r2SCAN gives Ca2Zn(BO3)2 [C2/m] a maximum phonon frequency of 1434 cm⁻¹, a maximum ω_LO(Γ) of 1434 cm⁻¹, a phonon band center of 472 cm⁻¹, a Debye temperature θ_D from the average phonon frequency of 906 K, a widest phononic band gap of 212 cm⁻¹ and an E_ZPE of 87.8 meV per atom. r2SCAN predicts that Ba4PdRe2O12 [C2/m] has a ⟨q_Bader⟩(Ba) of 1.63 e, a ⟨q_Bader⟩(Pd) of 0.97 e, a ⟨q_Bader⟩(Re) of 3.04 e and a ⟨q_Bader⟩(O) of -1.13 e. r²SCAN+rVV10 with HSE06 band edges gives Sb on Al's site in Ga2AlSb3 [I-4m2] an unpaired-spin count for q = +2 of 0.00, an unpaired-spin count for q = +1 of 1 and an unpaired-spin count for q = 0 of 0.00. r2SCAN gives Sr2RhCu3As4 [P-4m2] a λ_dip (reflectance) of 460 nm and a reflectance at the dip minimum of 33 %. r²SCAN+rVV10 and r²SCAN gives KNdSiS4 [P2_1] (remark: signs depend on the cell's orientation) a piezoelectric coefficient e14 of -0.02 C/m2, a piezoelectric coefficient e16 of -0.05 C/m2, a piezoelectric coefficient e21 of 0.15 C/m2, a piezoelectric coefficient e22 of 0.64 C/m2, a piezoelectric coefficient e23 of -0.06 C/m2 and a piezoelectric coefficient e25 of -0.02 C/m2. r2SCAN gives MgAu2(SO4)4 [Fdd2] a minimum sulfur–oxygen bond distance d_min of 1.43 angstrom, a minimum gold–oxygen bond distance d_min of 1.98 angstrom and a minimum magnesium–oxygen bond distance d_min of 2.05 angstrom. MS1 gives Cs2PdS2 [Immm] a calculated E_g of 1.59 eV. r2SCAN predicts that PtSi [P4/nmm] has a DOS within ~0.2 eV of E_F of 0.128 states/eV per atom. r2SCAN predicts that MnCu4In [F-43m] (parallel spins) has a magnetic moment of 0.69 μB per atom. HSE06 gives Ta16Ru2C9 [R3m] (dopants on mutually distant sites) (remark: doubtful: it includes the strain energy of another functional's geometry) an energy of the pair relative to the two isolated defects of 0.062 eV. r²SCAN+rVV10 predicts that Mg5O(OH)8 [P-3m1] has a mean Mg Bader volume of 4.6 Å3, a mean O Bader volume of 15.2 Å3 and a mean H Bader volume of 2.1 Å3. r²SCAN+rVV10 gives Tm(NO3)3 [P2_1/c] (remark: 4f levels left out) a ∂E_g/∂p of 6.4 meV/GPa, a calculated band gap volume deformation potential of -0.17 eV, a calculated a_V (lowest direct gap) of -0.17 eV and a bulk modulus −V(∂P/∂V) of 26.5 GPa. r²SCAN with HSE06's shift predicts that non-crystalline Ge22Sb29Te49 (remark: a learned potential made the glass; this method failed a lab check: Tauc gap, between like materials) has a calculated Tauc-plot optical bandgap of 0.380 eV. HSE06 gives Sr on Zr's site next to Ta on Zr's site in monoclinic ZrO2 [P21/c] a trap level E_t − E_v (-/2-) of 4.91 eV and a trap depth E_c − E_t (-/2-) of 0.29 eV. r²SCAN+rVV10 predicts that C4H14F4N2Si [P2_1/c] has a minimum nitrogen–hydrogen bond distance d_min of 1.02 angstrom, a minimum hydrogen–carbon bond distance d_min of 1.09 angstrom and a minimum silicon–fluorine bond distance d_min of 1.68 angstrom. r²SCAN+U+rVV10 predicts that MnVI6 [C2/m] has a net magnetization of 0.25 T and a Fermi-level spin polarization of 84 %. r2SCAN gives Ru4Al3B2 [P4/mmm] a formation energy from the elements of -0.64 eV per atom. HSE06 gives MoAlOCl4 [C2/m] a DOS within ~0.2 eV of E_F of 0.237 states/eV per atom and a spin polarization near E_F of -53.87 %. r2SCAN predicts that the (010) face of BiAlO4 [Cmmm] (outermost layer O, subsurface BiAlO2, from the bulk band edges) has a surface ionisation energy of 8.07 eV. r²SCAN + SOC gives conduction electrons in Al2O3 [Pbcn] a Seebeck coefficient at 600 K and a carrier concentration of 1e+18 cm⁻³ of -459 uV/K, a Seebeck coefficient at 600 K and a carrier concentration of 1e+19 cm⁻³ of -265 uV/K and a Seebeck coefficient at 600 K and a carrier concentration of 1e+20 cm⁻³ of -101 uV/K. r2SCAN predicts that Ba5Ag4Zn [P4/mmm] (remark: metallic, and in good metals electrons carry most of the heat) has a Pugh's ductility index (B/G) of 2.03, a longitudinal elastic wave velocity (v_l) of 2.68 km s⁻¹, a S-wave velocity V_S of 1.46 km s⁻¹, a mean sound speed of 1.63 km s⁻¹, a Debye temperature θ_D of 150 K and a theoretical minimum κ_L of 0.30 W/m·K. SCAN+rVV10 predicts that PtAu3 [P4/mmm] has a DOS within ~0.2 eV of E_F of 0.396 states/eV per atom and a Fermi-surface average of v_F of 8.519 10⁵ m/s. HSE06 gives ordered Pb2Ge1.5Si1.5 [Imm2] (lattice parameters set to Sn4Ge3Si3 values) a DOS within ~0.2 eV of E_F of 0.105 states/eV per atom. G₀W₀@r²SCAN gives zinc-blende BeTe (start: r²SCAN) a lowest direct r2SCAN+G0W0 bandgap of 5.02 eV and a lowest direct bandgap relative to the fundamental bandgap (one-shot GW from r2SCAN) of 1.91 eV. In the lab, it shows a smallest direct gap of 4.2 eV. HSE06 gives K2SiAs2 [Ibam] an optical dielectric constant of 5.49, a refractive index of 2.34, a linear birefringence of 0.553, a normal-incidence reflectance below the band gap of 0.161 and an electronic polarisability of 20.7 Å³ per formula unit. r²SCAN+rVV10 predicts that At [Cmcm] (no spin) has a mean atomic volume of 45.2 Å³/atom. r2SCAN predicts that TaV2Ni6Zn3 [Cmmm] has a Debye temperature from elastic wave velocities of 437.4 K. r2SCAN gives EuCuOSe [P4/nmm] a reflectance at a wavelength of 450 nm of 20 %, a reflectance at a wavelength of 550 nm of 16 %, a reflectance at a wavelength of 633 nm of 18 % and a reflectance at a wavelength of 650 nm of 18 %. r²SCAN+rVV10 gives ordered Mo0.5W0.5Te2 [P-6m2] a formation energy from the elements of -0.19 eV per atom. r²SCAN+rVV10 with HSE06 band edges predicts that a P6_3/mmc Ru(10-10)/P4mm PbTiO3(100) Schottky contact (remark: this method failed a lab check: a barrier's change between two metals on one substrate) has an electron injection barrier of 0.87 eV and a hole injection barrier of 1.99 eV. r²SCAN+U+rVV10 gives BaMnIn2I6 [R3] a magnetic moment of 0.00 μB per atom. r2SCAN gives TbCuSb2 [P4/nmm] a ρ_a(300 K) of 14 micro-ohm cm and an electrical resistivity along the c axis at room temperature of 100 micro-ohm cm.